Crystal & Space group & Functional & Remark & Result \\
\hline
MgIrZn2 & Fm-3m & r²SCAN & - & formation energy per atom -0.30 eV/atom \\
a-FeCoTaCr (atomic ratio Fe:Co:Ta:Cr = 57:21:12:10) & - & r²SCAN & a learned potential made the glass & harmonic lattice specific heat C$_{V}$ at 100 K 0.201 J g⁻¹ K⁻¹; harmonic lattice specific heat C$_{V}$ at 150 K 0.265 J g⁻¹ K⁻¹; harmonic lattice specific heat C$_{V}$ at 200 K 0.297 J g⁻¹ K⁻¹; harmonic lattice specific heat C$_{V}$ at 250 K 0.314 J g⁻¹ K⁻¹; harmonic lattice specific heat C$_{V}$ at 300 K 0.324 J g⁻¹ K⁻¹; harmonic lattice specific heat C$_{V}$ at 400 K 0.335 J g⁻¹ K⁻¹ \\